DFT results

Task: estimate the HSE06 hybrid DFT result for tetragonal YLiOSe (space group P4/nmm, #129).
Answer: unit-cell volume 134.6 Å³ and number of atoms in the cell 8

Task: estimate the HSE06 hybrid DFT result for rhombohedral ScAsO$_{3}$ (space group R3m, #160).
Answer: unit-cell volume (hexagonal axes) 218.2 Å³ and number of formula units Z 3

Q: What does GGA-PBE give for wurtzite magnesium selenide (space group P6$_{3}$mc, #186)?
A: The unit cell volume (Z = 2) is 107.5 Å³.

Q: What does HISS give for NbMoCr2C2 (space group P4mm)?
A: The cell volume is 65.40 Å³, the number of atoms in the cell is 6 and the volume per atom is 10.90 Å³.

Q: What does GGA-PBEsol give for tetragonal Mo$_{3}$Si$_{4}$ (space group I4/mmm, #139)?
A: The cell volume V (Z = 2) is 189.9 Å³ and the volume per atom is 13.56 Å³.

Q: What does DFT-LDA give for trigonal GaSb$_{3}$As$_{4}$ (space group P$\bar{3}$m1, #164)?
A: The volume of the unit cell is 183.8 Å³ and the number of atoms in the cell is 8.

Q: What does AM05 give for orthorhombic SnAg$_{2}$BaS$_{4}$ (space group I222, #23)?
A: The unit cell volume is 397.6 Å³ and the number of formula units Z is 2.

Task: estimate the GGA-PBEsol result for zinc-blende Sn$_{0.5}$Ge$_{0.5}$.
Answer: volume of the unit cell (8 atoms) 228.8 Å³

Task: estimate the PET-OMat-S (machine-learned potential) result for orthorhombic ordered Zr$_{0.5}$Ti$_{0.5}$Si$_{2}$ (space group Pmma, #51).
Answer: unit cell volume (12 atoms) 187.5 Å³ and volume per atom 15.62 Å³

Task: estimate the r2SCAN meta-GGA result for orthorhombic AlSc$_{2}$N$_{3}$ (space group Cmc2$_{1}$, #36).
Answer: unit cell volume 1577 Å³ and number of formula units Z 24

Task: estimate the r2SCAN+rVV10 result for orthorhombic CuSnCd$_{2}$Se$_{4}$ (space group Imm2, #44).
Answer: unit cell volume 391.8 Å³, number of formula units Z 2 and volume per atom 24.49 Å³

Task: estimate the MACE-MPA-0+D3(BJ) (machine-learned potential) result for monoclinic HgAg$_{2}$SiOTe$_{3}$ (space group Cm, #8).
Answer: cell volume V 417.6 Å³ and number of formula units Z 2

Q: What does r2SCAN meta-GGA give for InAl2B2BiSb4 (space group Imm2)?
A: The unit-cell volume (Z = 2) is 516.2 Å³.

Task: estimate the PET-OMat-S+D3(BJ) (machine-learned potential) result for tetragonal CdPbF$_{4}$ (space group P4/mmm, #123).
Answer: cell volume V 92.46 Å³ and number of formula units Z 1

Task: estimate the r2SCAN+rVV10 result for monoclinic NICl (space group P2$_{1}$/c, #14).
Answer: unit cell volume (12 atoms) 380.5 Å³

Q: What does optB86b-vdW give for α-cristobalite SiO2 (space group P41212)?
A: The conventional cell volume (Z = 4) is 161.7 Å³.